{"formula": "VSnTeS2Se", "sg": "Cm", "xc": "r²SCAN+rVV10", "unit cell volume (24 atoms) [Å³]": 571.5, "volume per atom [Å³]": 23.81}
{"formula": "ZnSiN2", "sg": "R3m", "xc": "BLYP+D3(BJ)", "unit cell volume (hexagonal axes) [Å³]": 127.7, "number of atoms in the cell": 12}
{"formula": "GaB₂As₃", "sg": "Imm2", "xc": "MS-PBEl", "unit cell volume [Å³]": 198.0, "number of formula units Z": 2}
{"formula": "In6S7", "sg": "P21/m", "xc": "PBEsol", "unit cell volume (26 atoms) [Å³]": 586.6}
{"formula": "CdSnF₆", "sg": "R-3", "xc": "PBE", "unit cell volume (hexagonal axes, Z = 3) [Å³]": 400.2}
{"formula": "Sr2CuO2Br2", "sg": "I4/mmm", "xc": "revPBE+D3", "unit cell volume (14 atoms) [Å³]": 269.4}
{"formula": "NaLiCuOF2", "sg": "P-1", "xc": "r²SCAN", "unit cell volume [Å³]": 737.3, "number of formula units Z": 12}
{"formula": "Sr₆P₃S", "sg": "P2₁/c", "xc": "r²SCAN+rVV10", "unit cell volume (20 atoms) [Å³]": 638.4}
{"formula": "C₇H₇ClO₄", "sg": "P-1", "xc": "r²SCAN+D3(BJ)", "unit cell volume [Å³]": 378.7, "number of formula units Z": 2}
{"formula": "LaHgAsO", "sg": "P4/nmm", "xc": "LDA", "unit cell volume (Z = 2) [Å³]": 156.9}
{"formula": "YGaF₆", "sg": "Fm-3m", "xc": "MS-B86bl", "unit cell volume [Å³]": 550.9, "number of atoms in the cell": 32}
{"formula": "CsSrI₂Cl", "sg": "Pm", "xc": "PET-OMat-S+D3(BJ) (machine-learned potential)", "unit cell volume [Å³]": 229.9, "number of formula units Z": 1}
{"formula": "RuNi5Cu2", "sg": "P-6m2", "xc": "SOGGA", "unit cell volume (8 atoms) [Å³]": 88.53, "volume per atom [Å³]": 11.07}
{"formula": "TlLuS₂", "sg": "R-3m", "xc": "PET-OMAD-S (machine-learned potential)", "unit cell volume (hexagonal axes) [Å³]": 285.7, "number of formula units Z": 3}
{"formula": "ZnCd₃Hg₆S₄Te₆", "sg": "Pm", "xc": "Stillinger-Weber (force field)", "unit cell volume [Å³]": 587.4, "number of atoms in the cell": 20}
{"formula": "La₃MoAs₅", "sg": "P2₁/c", "xc": "r²SCAN+rVV10", "unit cell volume (72 atoms) [Å³]": 1837, "volume per atom [Å³]": 25.51}